Computed values

Within r²SCAN, YPt7Sb2 (I4/mmm) (remark: metallic, and in good metals electrons carry most of the heat) is found to have a bulk over shear modulus of 2.95, a longitudinal sound speed of 4.09 km/s, a transverse sound speed of 1.98 km/s, a mean sound speed of 2.22 km/s, a Debye temperature of 250 K and a minimum lattice thermal conductivity of 0.64 W/(m K).